First-principles data

According to PBE, LuHfNbAl (space group Pmm2) has a cell volume V (Z = 1) of 83.88 Å³.
According to LDA, Pd$_5$Zn$_2$ (space group I4/mmm) has a cell volume V (Z = 2) of 190.8 Å³ and a volume per atom of 13.63 Å³.
At the PBEsol level, zircon-type yttrium orthoarsenate (space group I4$_1$/amd) shows a cell volume V of 311.8 Å³ and a number of atoms in the cell of 24.
At the LDA level, GaSc$_2$BN$_4$ (space group Pm) shows a cell volume V of 80.68 Å³ and a number of atoms in the cell of 8.
At the PBE+D3(BJ) level, zinc-blende copper monochloride shows a cell volume V (8 atoms) of 153.5 Å³.
At the LDA level, YTaN2O (space group P4mm) (remark: doubtful: it relaxed to a cell whose proportions differ from the given one's by over 8%) shows a cell volume V of 64.94 Å³ and a number of atoms in the cell of 5.
At the r2SCAN level, Ta$_4$Ni$_2$H$_3$ (space group P$\bar{4}$m2) shows a cell volume V (9 atoms) of 101.1 Å³.
At the rVV10 level, CoPb$_2$I$_6$ (space group C2/m) shows a cell volume V (18 atoms) of 709.6 Å³.
According to r²SCAN+rVV10, Ti4TaRu3Cu2 (space group R3m) has a cell volume V (hexagonal axes) of 435.2 Å³, a number of atoms in the cell of 30 and a volume per atom of 14.51 Å³.
At the MACE-MPA-0 (machine-learned potential) level, Sr4ZnO5 (space group I4) shows a cell volume V of 326.1 Å³ and a number of atoms in the cell of 20.
According to r²SCAN+U, cubic PbVO$_3$ has a cell volume V of 58.30 Å³, a number of formula units Z of 1 and a volume per atom of 11.66 Å³.
According to r2SCAN, CrIr$_7$N$_{16}$ (space group P1) has a cell volume V of 218.4 Å³, a number of atoms in the cell of 24 and a volume per atom of 9.100 Å³.
At the r2SCAN level, Pd$_5$PtBi$_2$ (space group Pbam) shows a cell volume V of 276.8 Å³ and a number of formula units Z of 2.
At the r2SCAN level, Np$_2$IrGa$_8$ (space group P4/mmm) shows a cell volume V (Z = 1) of 204.9 Å³.
According to r2SCAN, Hf$_3$AlP (space group Cmcm) has a cell volume V (Z = 4) of 394.4 Å³.
At the vdW-DF-cx level, siderite (iron(II) carbonate) shows a cell volume V (hexagonal axes, 30 atoms) of 285.0 Å³ and a volume per atom of 9.500 Å³.
At the PBEsol level, FeCo3Si4 (space group R3) shows a cell volume V (hexagonal axes, 24 atoms) of 254.8 Å³.
According to PBEsol, AlGa$_2$SbAs$_2$ (space group P3m1) has a cell volume V (6 atoms) of 149.2 Å³.
At the PBEsol level, rock-salt zinc monosulfide (space group Fm$\bar{3}$m) shows a cell volume V of 129.2 Å³ and a number of formula units Z of 4.
At the r²SCAN+U level, CaV$_2$O$_4$ (space group P2$_1$/c) shows a cell volume V (Z = 4) of 296.5 Å³.
According to PET-MAD-S 1.6+D3(BJ) (machine-learned potential), Ga3Al3AsP2Sb3 (space group P31m) has a cell volume V (Z = 1) of 294.7 Å³.
According to PBEsol, BaRhGe$_3$ (space group I4mm) has a cell volume V of 206.4 Å³, a number of formula units Z of 2 and a volume per atom of 20.64 Å³.
According to OFR2, BeZn$_3$SeS$_3$ (space group R3m) has a cell volume V (hexagonal axes, 24 atoms) of 447.6 Å³.
At the r²SCAN+rVV10 level, Li$_2$MgSiS$_4$ (space group Pc) shows a cell volume V of 321.1 Å³ and a number of formula units Z of 2.
According to r2SCAN, ZrPtGa (space group Pnma) has a cell volume V of 207.0 Å³, a number of formula units Z of 4 and a volume per atom of 17.25 Å³.
According to PET-OMat-S (machine-learned potential), Y4Zr2C5N (space group Cm) has a cell volume V of 357.9 Å³ and a number of formula units Z of 2.
According to r2SCAN, Sr$_{14}$(O$_2$)$_{15}$ (space group P$\bar{1}$) has a cell volume V (44 atoms) of 653.0 Å³.
At the PBEsol level, Hf3Ti5Zn2 (space group Amm2) (remark: doubtful: it relaxed to a cell whose proportions differ from the given one's by over 8%) shows a cell volume V (20 atoms) of 348.7 Å³.
According to r2SCAN, Ca$_3$RhO$_6$ (space group P2$_1$/c) has a cell volume V of 253.6 Å³ and a number of atoms in the cell of 20.
According to HSE06, Ca$_3$SeC$_3$ (space group P$\bar{6}$m2) has a cell volume V of 133.6 Å³ and a number of atoms in the cell of 7.
At the r²SCAN+rVV10 level, Cs$_3$SbSeS$_3$ (space group R3c) shows a cell volume V (hexagonal axes, Z = 6) of 1757 Å³ and a volume per atom of 36.60 Å³.
According to MEAM (force field), carborundum (space group R$\bar{3}$m) has a cell volume V (hexagonal axes, 12 atoms) of 117.6 Å³ and a volume per atom of 9.799 Å³.